Q: What does r2SCAN give for TaU2C3 (R-3m)?
A: The unit cell volume (hexagonal axes, Z = 3) is 241.0 Å³.

Q: What does optB86b-vdW give for GeS (P31c)?
A: The volume of the conventional unit cell is 1251 Å³, the number of formula units Z is 28 and the volume per atom is 22.34 Å³.

Task: estimate the PET-OMat-S (machine-learned potential) result for Ni6ScC2S2 (Pm).
Answer: unit cell volume (Z = 1) 147.8 Å³ and volume per atom 13.44 Å³

Task: estimate the HSE06 result for Pt3NiSi8 (Pm-3m).
Answer: unit cell volume (Z = 1) 181.9 Å³

Task: estimate the r2SCAN result for Li2InAl (R-3m).
Answer: cell volume (hexagonal axes) 427.2 Å³ and number of atoms in the cell 24

Task: estimate the HSE06 result for CsRbCa2Bi2 (P4mm).
Answer: unit cell volume 267.6 Å³ and number of atoms in the cell 6

Task: estimate the r2SCAN result for CdCaN (P4/nmm).
Answer: unit cell volume (6 atoms) 105.3 Å³ and volume per atom 17.55 Å³

Task: estimate the PET-OMAD-S (machine-learned potential) result for HfZrAg10 (I4/mmm).
Answer: volume of the conventional unit cell 416.9 Å³ and number of formula units Z 2

Q: What does rigid-ion Morse (force field) give for ordered Sn0.5Si0.5O2 (I4_1/a)?
A: The cell volume V (24 atoms) is 243.5 Å³ and the volume per atom is 10.14 Å³.

Q: What does r2SCAN give for Zn4Ge5As6Te (F-43m)?
A: The conventional cell volume (Z = 4) is 1493 Å³ and the volume per atom is 23.33 Å³.

Q: What does r2SCAN+rVV10 give for CrO3 (Pnma)?
A: The unit cell volume (16 atoms) is 192.8 Å³.

Q: What does r2SCAN give for Sc4Zr2S9 (P-3c1)?
A: The volume of the unit cell (Z = 2) is 638.1 Å³.